DFT results

Q: What does HSE06 give for a C interstitial in O-Sr-Ti glass (20 at.% Sr and 20 at.% Ti, balance O) (remark: this method missed its lab check; a learned potential made the glass; only 2 of 6 sites gave a value)?
A: The site-to-site standard deviation of the vertical transition level (+2 → +1) relative to the valence band maximum is 0.10 eV, the site-to-site standard deviation of the vertical transition level (-3 → -2) relative to the valence band maximum is 0.50 eV and the site-to-site standard deviation of the vertical transition level (-3 → -4) relative to the valence band maximum is 0.59 eV.

Q: What does HSE06 give for Cr on La's site in amorphous La2O3 (remark: this method missed its lab check; a learned potential made the glass)?
A: The site-to-site standard deviation of the vertical transition level (+3 → +2) relative to the valence band maximum is 0.14 eV, the site-to-site standard deviation of the vertical transition level (+2 → +1) relative to the valence band maximum is 0.16 eV, the site-to-site standard deviation of the vertical transition level (+1 → +2) relative to the valence band maximum is 0.15 eV, the site-to-site standard deviation of the vertical transition level (+1 → 0) relative to the valence band maximum is 0.31 eV, the site-to-site standard deviation of the vertical transition level (0 → +1) relative to the valence band maximum is 0.19 eV and the site-to-site standard deviation of the vertical transition level (0 → -1) relative to the valence band maximum is 0.39 eV.

Q: What does HSE06 give for Ir replacing Al in O-Al glass (40 at.% Al, balance O) (remark: this method missed its lab check; a learned potential made the glass; often inside a band)?
A: The site-to-site standard deviation of the vertical transition level (+1 → +2) relative to the valence band maximum is 0.24 eV, the site-to-site standard deviation of the vertical transition level (0 → -1) relative to the valence band maximum is 0.55 eV and the site-to-site standard deviation of the vertical transition level (-1 → -2) relative to the valence band maximum is 0.24 eV.

Task: estimate the HSE06 result for Ta replacing W in O-W glass (25 at.% W, balance O) (remark: this method missed its lab check; a learned potential made the glass; only 2 of 6 sites gave a value).
Answer: site-to-site standard deviation of the vertical transition level (-1 → 0) relative to the valence band maximum 0.00 eV